DFT results

| Compound | Symmetry | System | Method | Remark | Result | observed |
|---|---|---|---|---|---|---|
| hexagonal OZr | #189 | - | PBEsol | doubtful: the average over energy may be far from the value at the Fermi level itself, and can even change the other way | density of states within about 0.4 eV of the Fermi level 0.104 states/eV per atom | - |
| orthorhombic AlHf3O | #63 | - | r2SCAN | - | field gradient Vzz (Al) 2.38 ×10²¹ V/m²; field gradient's asymmetry (Al) 0.67; quadrupole coupling size (Al) 8.44 MHz; highest NQR line (Al) 2.36 MHz; field gradient Vzz (O) 1.74 ×10²¹ V/m²; field gradient's asymmetry (O) 0.94 | - |
| tetragonal O4V3 | #109 | - | HSE06 | - | mean altermagnetic splitting in HSE06 0.086 eV | - |
| hexagonal BeLiSb | #186 | - | r2SCAN | - | electron Frohlich coupling 0.354; electron polaron binding 14 meV; electron polaron mass 0.38 m_e; hole Frohlich coupling 0.257; hole polaron binding 10 meV; hole polaron mass 0.23 m_e | - |
| trigonal PoSe2 | #164 | temperature: 300, bands: hse06, carriers: electrons, doping: 19 | AMSET without the carriers' screening of phonons (r2SCAN's bands fitted to HSE06's, with spin-orbit coupling) | - | Seebeck coefficient with 10¹⁹ electrons per cm³ at 300 K by AMSET -133 μV/K; peak power factor with electrons at 300 K by AMSET 4.7 μW/(cm K²); peak power factor with electrons at 300 K by AMSET along the best axis 6.4 μW/(cm K²); ratio of the best axis's peak power factor with electrons at 300 K by AMSET to the worst axis's at that doping 4.6; peak figure of merit with electrons at 300 K for an assumed lattice 0.12 | - |
| tetragonal ordered Mg0.25Hg0.75Te | #121 | - | r2SCAN | - | electronic permittivity by r2SCAN 10.46 | - |
| tetragonal BiLa14Mg | #123 | - | r2SCAN | - | formation energy -0.2 eV/atom | - |
| InAl3As3Sb | P3m1 | - | PET-OMat-S (machine-learned potential) | - | volume 27 Å³/atom | - |
| tetragonal DyNbO4 | #88 | V_O center | r2SCAN with HSE06 band edges | further charges may be stable | zero phonon line (hole capture at charge +1) 3.23 eV; relaxation energy (hole capture at charge +1) 1.21 eV; mean phonon energy (hole capture at charge +1) 51 meV; lower bound on the Huang Rhys factor (hole capture at charge +1) 23.6; classical barrier to nonradiative capture (hole capture at charge +1) 0.84 eV; emission peak if radiative (hole capture at charge +1) 2.02 eV | - |
| orthorhombic CuS2Sb | #62 | - | r2SCAN+rVV10 | elastically unstable | density 4.66 g/cm³ | density 5.011 g/cm³ (chalcostibite, calculated from X-ray cell) |
| YMg14Zr | P-6m2 | - | r2SCAN | - | net magnetic moment 0.1 μB/atom | - |
| Cs3Nd2ErS6 | C2/m | - | r2SCAN+rVV10 | - | nearest neighbours (Er–S) 2.75 Å; nearest neighbours (Nd–S) 2.86 Å; nearest neighbours (Cs–S) 3.45 Å | - |
| tetragonal Ni4Si | #87 | - | r2SCAN | - | interband ε2 (3 eV) 8.9; interband ε2 (5 eV) 6.7 | - |
| monoclinic Al2As4Ca3 | #15 | p-type carriers | r2SCAN + SOC | - | highest power factor over relaxation time (300 K) 2.8 ×10¹⁰ W/(m K² s); highest power factor over relaxation time (600 K) 7.6 ×10¹⁰ W/(m K² s); highest power factor over relaxation time (900 K) 13 ×10¹⁰ W/(m K² s) | - |
| hexagonal Ag3LaZn2 | #194 | (10-10) face, 3.9 Å film | vdW-DF-C09 | - | density of states within about 0.2 eV of the Fermi level 0.602 states/eV per atom | - |
| tetragonal F6OSr4 | #137 | - | r2SCAN | - | volume 18 Å³/atom | - |